Simulation summary

Ce2Th2Te7 (space group Cm)
functional: r2SCAN+rVV10
states at Fermi level with spin-orbit coupling: 0.04 per eV per atom

Mg₄ZrTa₃N₈ (space group R-3m, #166)
functional: r2SCAN meta-GGA
states at Fermi level with spin-orbit coupling: 0.23 per eV per atom
cohesive energy with spin-orbit coupling: 5.92 eV/atom

Ca₂Rh₃Au (space group R-3m, #166)
functional: r2SCAN meta-GGA
states at Fermi level with spin-orbit coupling: 0.63 per eV per atom

W2Mo (space group P-3m1)
functional: r2SCAN meta-GGA
states at Fermi level with spin-orbit coupling: 0.42 per eV per atom

Ti₂PtZn₂ (space group I4/mmm, #139)
functional: r2SCAN meta-GGA
states at Fermi level with spin-orbit coupling: 0.42 per eV per atom
cohesive energy with spin-orbit coupling: 3.99 eV/atom

GdPt3 (space group Pm-3m)
functional: r2SCAN meta-GGA
states at Fermi level with spin-orbit coupling: 0.74 per eV per atom

AgBi₂ (space group C2/m, #12)
functional: r2SCAN+rVV10
states at Fermi level with spin-orbit coupling: 0.40 per eV per atom

MgTiIr4Zn2 (space group P4/mmm)
functional: r2SCAN meta-GGA
states at Fermi level with spin-orbit coupling: 0.34 per eV per atom
cohesive energy with spin-orbit coupling: 4.88 eV/atom

ordered La₃AsTe₀.₅Se₁.₅ (space group C2/m, #12)
functional: r2SCAN+rVV10
states at Fermi level with spin-orbit coupling: 0.42 per eV per atom

Y2Ir3ZnSi4 (space group P-4m2)
functional: r2SCAN meta-GGA
states at Fermi level with spin-orbit coupling: 0.45 per eV per atom
cohesive energy with spin-orbit coupling: 5.69 eV/atom

La2Pt7 (space group R-3m)
functional: r2SCAN meta-GGA
states at Fermi level with spin-orbit coupling: 0.82 per eV per atom
cohesive energy with spin-orbit coupling: 5.79 eV/atom

Cu₂PtAl (space group I-4m2, #119)
functional: r2SCAN meta-GGA
states at Fermi level with spin-orbit coupling: 0.32 per eV per atom
cohesive energy with spin-orbit coupling: 4.63 eV/atom

Sc₄PtGe₃ (space group Pmm2, #25)
functional: r2SCAN meta-GGA
states at Fermi level with spin-orbit coupling: 0.59 per eV per atom

AgAu₆Al₂ (space group Amm2, #38)
functional: r2SCAN meta-GGA
states at Fermi level with spin-orbit coupling: 0.23 per eV per atom

La₂Pt₃Sb (space group Fmmm, #69)
functional: r2SCAN meta-GGA
states at Fermi level with spin-orbit coupling: 0.24 per eV per atom

Mg4Pd3Pt2 (space group P-3m1)
functional: r2SCAN meta-GGA
states at Fermi level with spin-orbit coupling: 0.30 per eV per atom